Computed values

| Formula | Symmetry | Theory | Result |
|---|---|---|---|
| Y2ZnTiO6 | R3 | DFT-r2SCAN | u_rms,∥c(Y, 298 K) 0.080 angstrom; root mean square atomic displacement (Y, ⊥ c, 298 K) 0.071 angstrom; u_rms,∥c(Zn, 298 K) 0.092 angstrom; root mean square atomic displacement (Zn, ⊥ c, 298 K) 0.077 angstrom; u_rms,∥c(Ti, 298 K) 0.070 angstrom; root mean square atomic displacement (Ti, ⊥ c, 298 K) 0.066 angstrom |
| O3-type sodium chromium disulfide | - | DFT-r2SCAN | u_rms,∥c(Na, 298 K) 0.111 angstrom; root mean square atomic displacement (Na, ⊥ c, 298 K) 0.120 angstrom; u_rms,∥c(Cr, 298 K) 0.081 angstrom; root mean square atomic displacement (Cr, ⊥ c, 298 K) 0.070 angstrom; u_rms,∥c(S, 298 K) 0.084 angstrom; root mean square atomic displacement (S, ⊥ c, 298 K) 0.079 angstrom |
| tetragonal indium sulfide | - | DFT-r2SCAN | u_rms,∥c(In, 298 K) 0.109 angstrom; root mean square atomic displacement (In, ⊥ c, 298 K) 0.113 angstrom; u_rms,∥c(S, 298 K) 0.102 angstrom; root mean square atomic displacement (S, ⊥ c, 298 K) 0.104 angstrom |
| orthorhombic TlPr₂ | Pmmn | DFT-r2SCAN | root mean square displacement (RMSD) of Pr along the crystallographic a axis at 298 K 0.129 angstrom; root mean square displacement (RMSD) of Pr along the crystallographic b axis at 298 K 0.119 angstrom; u_rms,∥c(Pr, 298 K) 0.130 angstrom; root mean square displacement (RMSD) of Tl along the crystallographic a axis at 298 K 0.114 angstrom; root mean square displacement (RMSD) of Tl along the crystallographic b axis at 298 K 0.122 angstrom; u_rms,∥c(Tl, 298 K) 0.114 angstrom |
| monoclinic SnMgNd₂O₆ | P2₁/c | DFT-r2SCAN | root mean square displacement (RMSD) of Sn along the crystallographic a axis at 298 K 0.056 angstrom; root mean square displacement (RMSD) of Sn along the crystallographic b axis at 298 K 0.056 angstrom; u_rms,∥c(Sn, 298 K) 0.056 angstrom; root mean square displacement (RMSD) of O along the crystallographic a axis at 298 K 0.078 angstrom; root mean square displacement (RMSD) of O along the crystallographic b axis at 298 K 0.078 angstrom; u_rms,∥c(O, 298 K) 0.080 angstrom |
| tetragonal lead(IV) sulfide | I4/mcm | DFT-r2SCAN | u_rms,∥c(Pb, 298 K) 0.133 angstrom; root mean square atomic displacement (Pb, ⊥ c, 298 K) 0.165 angstrom; u_rms,∥c(S, 298 K) 0.129 angstrom; root mean square atomic displacement (S, ⊥ c, 298 K) 0.112 angstrom |
| rhombohedral lithium hexafluorophosphate | R3̄ | DFT-r2SCAN | u_rms,∥c(Li, 298 K) 0.138 angstrom; root mean square atomic displacement (Li, ⊥ c, 298 K) 0.140 angstrom; u_rms,∥c(P, 298 K) 0.093 angstrom; root mean square atomic displacement (P, ⊥ c, 298 K) 0.099 angstrom; u_rms,∥c(F, 298 K) 0.127 angstrom; root mean square atomic displacement (F, ⊥ c, 298 K) 0.130 angstrom |
| orthorhombic SnZnCuO₄ | Imma | DFT-r2SCAN | root mean square displacement (RMSD) of Sn along the crystallographic a axis at 298 K 0.068 angstrom; root mean square displacement (RMSD) of Sn along the crystallographic b axis at 298 K 0.053 angstrom; u_rms,∥c(Sn, 298 K) 0.065 angstrom; root mean square displacement (RMSD) of O along the crystallographic a axis at 298 K 0.075 angstrom; root mean square displacement (RMSD) of O along the crystallographic b axis at 298 K 0.071 angstrom; u_rms,∥c(O, 298 K) 0.082 angstrom |
| trigonal TiP₂O₆F₂ | P3̄ | r2SCAN+rVV10 | u_rms,∥c(Ti, 298 K) 0.120 angstrom; root mean square atomic displacement (Ti, ⊥ c, 298 K) 0.070 angstrom; u_rms,∥c(P, 298 K) 0.102 angstrom; root mean square atomic displacement (P, ⊥ c, 298 K) 0.077 angstrom; u_rms,∥c(O, 298 K) 0.139 angstrom; root mean square atomic displacement (O, ⊥ c, 298 K) 0.095 angstrom |
| orthorhombic Al₂Se₂S | Imm2 | r2SCAN+rVV10 | root mean square displacement (RMSD) of S along the crystallographic a axis at 298 K 0.140 angstrom; root mean square displacement (RMSD) of S along the crystallographic b axis at 298 K 0.101 angstrom; u_rms,∥c(S, 298 K) 0.099 angstrom |
| tetragonal Ca₂Sr₂SbAsO | I4mm | r2SCAN+rVV10 | u_rms,∥c(Sr, 298 K) 0.102 angstrom; root mean square atomic displacement (Sr, ⊥ c, 298 K) 0.103 angstrom; u_rms,∥c(Ca, 298 K) 0.102 angstrom; root mean square atomic displacement (Ca, ⊥ c, 298 K) 0.085 angstrom; u_rms,∥c(Sb, 298 K) 0.084 angstrom; root mean square atomic displacement (Sb, ⊥ c, 298 K) 0.086 angstrom |
| rhombohedral Mg₁₇Ba₂ | R3̄m | DFT-r2SCAN | u_rms,∥c(Ba, 298 K) 0.112 angstrom; root mean square atomic displacement (Ba, ⊥ c, 298 K) 0.106 angstrom; u_rms,∥c(Mg, 298 K) 0.121 angstrom; root mean square atomic displacement (Mg, ⊥ c, 298 K) 0.126 angstrom |
| tetragonal lanthanum oxytelluride | I4/mmm | DFT-r2SCAN | u_rms,∥c(La, 298 K) 0.081 angstrom; root mean square atomic displacement (La, ⊥ c, 298 K) 0.076 angstrom; u_rms,∥c(O, 298 K) 0.097 angstrom; root mean square atomic displacement (O, ⊥ c, 298 K) 0.081 angstrom; u_rms,∥c(Te, 298 K) 0.100 angstrom; root mean square atomic displacement (Te, ⊥ c, 298 K) 0.102 angstrom |
| stannite HgCu₂SiTe₄ | - | r2SCAN+rVV10 | u_rms,∥c(Te, 298 K) 0.109 angstrom; root mean square atomic displacement (Te, ⊥ c, 298 K) 0.108 angstrom |
| monoclinic MoGdSr₂O₆ | P2₁/c | r2SCAN+U | root mean square displacement (RMSD) of Mo along the crystallographic a axis at 298 K 0.059 angstrom; root mean square displacement (RMSD) of Mo along the crystallographic b axis at 298 K 0.057 angstrom; u_rms,∥c(Mo, 298 K) 0.060 angstrom; root mean square displacement (RMSD) of O along the crystallographic a axis at 298 K 0.090 angstrom; root mean square displacement (RMSD) of O along the crystallographic b axis at 298 K 0.096 angstrom; u_rms,∥c(O, 298 K) 0.094 angstrom |
| RbSm2CuS4 | Cmcm | DFT-r2SCAN | root mean square displacement (RMSD) of Rb along the crystallographic a axis at 298 K 0.112 angstrom; root mean square displacement (RMSD) of Rb along the crystallographic b axis at 298 K 0.110 angstrom; u_rms,∥c(Rb, 298 K) 0.144 angstrom; root mean square displacement (RMSD) of Sm along the crystallographic a axis at 298 K 0.080 angstrom; root mean square displacement (RMSD) of Sm along the crystallographic b axis at 298 K 0.089 angstrom; u_rms,∥c(Sm, 298 K) 0.088 angstrom |
| rhombohedral SnCaB₂S₆ | R3̄ | DFT-r2SCAN | u_rms,∥c(S, 298 K) 0.148 angstrom; root mean square atomic displacement (S, ⊥ c, 298 K) 0.106 angstrom |
| LiUO3 | R3c | r2SCAN+U | u_rms,∥c(Li, 298 K) 0.344 angstrom; root mean square atomic displacement (Li, ⊥ c, 298 K) 0.102 angstrom; u_rms,∥c(U, 298 K) 0.058 angstrom; root mean square atomic displacement (U, ⊥ c, 298 K) 0.065 angstrom; u_rms,∥c(O, 298 K) 0.108 angstrom; root mean square atomic displacement (O, ⊥ c, 298 K) 0.092 angstrom |
| monoclinic CoLaC₂ | Cc | DFT-r2SCAN | root mean square displacement (RMSD) of C along the crystallographic a axis at 298 K 0.075 angstrom; root mean square displacement (RMSD) of C along the crystallographic b axis at 298 K 0.075 angstrom; u_rms,∥c(C, 298 K) 0.067 angstrom |
| trigonal AlSiAsS | P3m1 | r2SCAN+rVV10 | u_rms,∥c(S, 298 K) 0.127 angstrom; root mean square atomic displacement (S, ⊥ c, 298 K) 0.092 angstrom |
| KEuPdO3 | C2/m | DFT-r2SCAN | root mean square displacement (RMSD) of Pd along the crystallographic a axis at 298 K 0.064 angstrom; root mean square displacement (RMSD) of Pd along the crystallographic b axis at 298 K 0.057 angstrom; u_rms,∥c(Pd, 298 K) 0.084 angstrom; root mean square displacement (RMSD) of O along the crystallographic a axis at 298 K 0.089 angstrom; root mean square displacement (RMSD) of O along the crystallographic b axis at 298 K 0.086 angstrom; u_rms,∥c(O, 298 K) 0.114 angstrom |
| monoclinic LaLiO₂ | P2₁/c | DFT-r2SCAN | root mean square displacement (RMSD) of Li along the crystallographic a axis at 298 K 0.101 angstrom; root mean square displacement (RMSD) of Li along the crystallographic b axis at 298 K 0.094 angstrom; u_rms,∥c(Li, 298 K) 0.152 angstrom; root mean square displacement (RMSD) of La along the crystallographic a axis at 298 K 0.070 angstrom; root mean square displacement (RMSD) of La along the crystallographic b axis at 298 K 0.068 angstrom; u_rms,∥c(La, 298 K) 0.072 angstrom |
| orthorhombic AlNa₃P₂ | Ibam | DFT-r2SCAN | root mean square displacement (RMSD) of Na along the crystallographic a axis at 298 K 0.158 angstrom; root mean square displacement (RMSD) of Na along the crystallographic b axis at 298 K 0.158 angstrom; u_rms,∥c(Na, 298 K) 0.184 angstrom; root mean square displacement (RMSD) of Al along the crystallographic a axis at 298 K 0.103 angstrom; root mean square displacement (RMSD) of Al along the crystallographic b axis at 298 K 0.100 angstrom; u_rms,∥c(Al, 298 K) 0.096 angstrom |
| ThTi2O6 | C2/c | DFT-r2SCAN | root mean square displacement (RMSD) of O along the crystallographic a axis at 298 K 0.081 angstrom; root mean square displacement (RMSD) of O along the crystallographic b axis at 298 K 0.078 angstrom; u_rms,∥c(O, 298 K) 0.078 angstrom |